First-principles data

compound, symmetry, method, conventional cell volume [Å³], number of atoms in the cell
sodium indium oxide (Na5InO4), "P-4m2, no. 115", DFT-r2SCAN, 305.8, 20